{"compound": "tetragonal PaNiAg4", "space_group": "P4/nmm, #129", "method": "r2SCAN meta-GGA", "unit cell volume (Z = 2) [Å³]": 212.6}
{"compound": "hexagonal Li2O2", "space_group": "P63/mmc", "method": "HSE06 hybrid DFT", "cell volume [Å³]": 64.00, "number of formula units Z": 2}
{"compound": "monoclinic GeSnSiN4", "space_group": "Cm, #8", "method": "PET-OMat-S (machine-learned potential)", "cell volume V [Å³]": 300.4, "number of atoms in the cell": 28, "volume per atom [Å³]": 10.73}
{"compound": "trigonal PbSiGe2", "space_group": "P3m1, #156", "method": "PET-OMat-S (machine-learned potential)", "unit cell volume [Å³]": 219.4, "number of formula units Z": 2, "volume per atom [Å³]": 27.43}
{"compound": "monoclinic AlIn3O6", "space_group": "Cm, #8", "method": "MACE-MPA-0 (machine-learned potential)", "volume of the unit cell (20 atoms) [Å³]": 250.5}
{"compound": "tetragonal NiIn3AuAg", "space_group": "I4/mmm, #139", "method": "PET-OMat-S (machine-learned potential)", "unit-cell volume (24 atoms) [Å³]": 473.3, "volume per atom [Å³]": 19.72}
{"compound": "rhombohedral La2CoSn", "space_group": "R3m, #160", "method": "r2SCAN meta-GGA", "volume of the unit cell (hexagonal axes, Z = 3) [Å³]": 306.4}
{"compound": "orthorhombic Ta3VOs2Ge3", "space_group": "Ima2, #46", "method": "r2SCAN meta-GGA", "volume of the unit cell [Å³]": 549.7, "number of atoms in the cell": 36}
{"compound": "Mg5Hg3", "space_group": "Cmmm", "method": "DFT (PBEsol)", "unit-cell volume [Å³]": 328.6, "number of formula units Z": 2}
{"compound": "tetragonal NaYZnN2", "space_group": "I4mm, #107", "method": "PET-OMAD-S (machine-learned potential)", "conventional cell volume (10 atoms) [Å³]": 148.8}
{"compound": "tetragonal Ca2Ni4Ge3P", "space_group": "P4mm, #99", "method": "r2SCAN meta-GGA", "conventional cell volume [Å³]": 157.9, "number of atoms in the cell": 10}
{"compound": "GaSiO3", "space_group": "P-31m", "method": "r2SCAN meta-GGA", "unit cell volume (Z = 2) [Å³]": 114.2}
{"compound": "kesterite Cu2ZnGeS4", "space_group": "I-4", "method": "HSE06+D3", "unit cell volume (16 atoms) [Å³]": 290.2}
{"compound": "tetragonal K2Li4Te3", "space_group": "I4/mmm, #139", "method": "r2SCAN meta-GGA", "unit cell volume (18 atoms) [Å³]": 498.2}
{"compound": "rhombohedral CsLiSn2", "space_group": "R-3m, #166", "method": "r2SCAN meta-GGA", "unit cell volume (hexagonal axes, 12 atoms) [Å³]": 425.3}
{"compound": "rhombohedral In5P3As2", "space_group": "R3m, #160", "method": "GFN1-xTB (tight binding)", "conventional cell volume (hexagonal axes, 30 atoms) [Å³]": 813.7}
{"compound": "InAlN2", "space_group": "Cm", "method": "PET-OMAD-S+D3(BJ) (machine-learned potential)", "cell volume V [Å³]": 302.2, "number of atoms in the cell": 24}
{"compound": "tetragonal RuAl3", "space_group": "P42/mnm, #136", "method": "PET-OMat-S (machine-learned potential)", "unit cell volume [Å³]": 281.2, "number of atoms in the cell": 16}
{"compound": "Tl2RuCl2Br4", "space_group": "C2/m", "method": "r2SCAN meta-GGA", "unit cell volume [Å³]": 525.1, "number of atoms in the cell": 18, "volume per atom [Å³]": 29.17}
{"compound": "rhombohedral Ge2SiC", "space_group": "R3m, #160", "method": "HSE06 hybrid DFT", "volume of the conventional unit cell (hexagonal axes, 12 atoms) [Å³]": 197.8}
{"compound": "hexagonal Ti3Cu2In3", "space_group": "P-62m, #189", "method": "DFT (PBEsol)", "volume of the conventional unit cell (Z = 1) [Å³]": 134.7}
{"compound": "orthorhombic CoPdB2", "space_group": "Amm2, #38", "method": "rMS-RPBEl", "cell volume (8 atoms) [Å³]": 72.15}
{"compound": "karrooite (magnesium dititanate)", "method": "mBEEF", "cell volume (Z = 4) [Å³]": 362.1}
{"compound": "hexagonal Ba5Ga5Pb", "space_group": "P-6m2, #187", "method": "r2SCAN meta-GGA", "conventional cell volume [Å³]": 345.1, "number of formula units Z": 1}